First-principles data

When the Cd2GaAsS2 (1 5 0) surface (Cmc2_1) is calculated with r²SCAN+rVV10, the surface energy is 0.61 J/m².
We ran r2SCAN meta-GGA on Ra2B5O9I (Pnn2) and found that its E_hull is 8 meV per atom, its cohesive energy is 6.29 eV atom⁻¹, its D_calc is 5.35 g/cm3 and its formation energy per atom including spin-orbit coupling is -2.714 eV atom⁻¹.
We ran phonons at Γ and the response to a field (r²SCAN+rVV10) on BaCu2SnSe4 (Ama2) and found that its total (electronic + ionic) dielectric constant passed to AMSET is 12.3 and its effective polar optical phonon energy is 20 meV.
When Li7Ba2CuN4 (Imm2) is calculated with r2SCAN meta-GGA, the me* is 0.58 m_0.
We ran r2SCAN meta-GGA on Cs at the Ba position in Ba3Cr2S6 (R-3c) (1/12 substitution) (remark: not the ground state) and found that its substitution energy E_sub is 3.25 eV.
We ran r²SCAN+rVV10 on HgH4TeO6 (Pna2_1) and found that its electric field gradient Vzz at Te is 4.29 ×10²¹ V/m² and its Te quadrupolar asymmetry parameter ηQ is 0.67.
We ran r2SCAN meta-GGA on Ti4VGe3 (I4/mcm) and found that its V/N is 15.4 Å3/atom.
When CoPt2 (Cmcm) is calculated with r²SCAN+SOC, the Co orbital moment for magnetization along the b axis is 0.070 μ_B.
When Ag2TiSnO6 (Cmmm) is calculated with r²SCAN+rVV10, the V/N is 12.3 Å3/atom.
When a thin film exposing the (110) face of Pd3In2Sb (approximately 12 Å thick, indexed in the ordered unit cell, with Cd on the outermost In sites) is calculated with DFT (PBEsol), the work function Φ is 4.54 eV.
When LaIrZn11 (C2/m) is calculated with r2SCAN meta-GGA, the electron occupation of the 5d subshell per lanthanum atom is 3.3, the band center ε_5d − EF of occupied La states is -2.29 eV, the electron occupation of the 4f subshell per lanthanum atom is 0.2, the band center ε_4f − EF of occupied La states is -1.91 eV, the electron occupation of the 5d subshell per iridium atom is 8.5 and the band center ε_5d − EF of occupied Ir states is -2.82 eV.
When NiSn3F9 (Cc) is calculated with r²SCAN+U shifted to the HSE06 gap, the calculated absorption threshold measured from the band-gap energy is 0.13 eV, the direct optical absorption onset E_onset at 10 μm⁻¹ is 1.63 eV and the theoretical maximum power conversion efficiency of a 0.5 μm thick solar cell from direct absorption is 23.3 %.